Simulation summary

At the DFT-PBEsol level, NbPdSi [Pnma] shows a volume of the unit cell (12 atoms) of 177.7 Å³.

According to PET-MAD-S 1.6 (machine-learned potential), Ta3VS10 (tantalum vanadium sulfide) [Pm, monoclinic] (remark: doubtful: it relaxed to a cell whose proportions differ from the given one's by over 8%) has a volume of the unit cell (14 atoms) of 395.4 Å³.

At the DFT-HSE06 level, MgZn3STe3 [Amm2, orthorhombic] shows a volume of the unit cell of 443.3 Å³, a number of formula units Z of 2 and a volume per atom of 27.71 Å³.

At the rev-vdW-DF2 level, hexagonal GaTe [P63/mmc] shows a volume of the unit cell of 246.1 Å³ and a number of formula units Z of 4.

According to PET-OMat-S (machine-learned potential), PtCu2Al2 intermetallic [R3m, rhombohedral] has a volume of the unit cell (hexagonal axes, Z = 3) of 210.7 Å³.

At the DFT-HSE06 level, LaHf2Zn3In6 [C2/m] shows a volume of the unit cell (24 atoms) of 517.5 Å³.

According to DFT-HSE06, MnAg2 intermetallic [P4/nmm, tetragonal] (remark: not the ground state; doubtful) has a volume of the unit cell of 106.9 Å³ and a number of atoms in the cell of 6.

At the DFT-r2SCAN level, SiB [R3m] shows a volume of the unit cell (hexagonal axes) of 122.0 Å³, a number of formula units Z of 6 and a volume per atom of 10.17 Å³.

According to EAM (force field), Ni4Au intermetallic [C2/m, monoclinic] has a volume of the unit cell of 123.9 Å³ and a number of formula units Z of 2.

According to DFT-PBEsol, MgZnSi2O6 [R3, rhombohedral] has a volume of the unit cell (hexagonal axes) of 268.1 Å³ and a number of formula units Z of 3.

According to DFT-r2SCAN, ThRe2Al10 intermetallic [Cmcm, orthorhombic] has a volume of the unit cell of 871.5 Å³ and a number of atoms in the cell of 52.

According to optB88-vdW, KMg2AsS [I-4m2] has a volume of the unit cell of 299.3 Å³, a number of atoms in the cell of 10 and a volume per atom of 29.93 Å³.